Calculated properties

1. Y8Si5C (I-4), +2.4% biaxial strain in the (001) plane, other dimensions held: DFT-r2SCAN lowest optical phonon at the zone centre (negative if imaginary) 42.50 cm⁻¹